Simulation summary

CsNaLa₂O₄ (space group Pm); r2SCAN+rVV10; total magnetic moment 0.00 μB/formula unit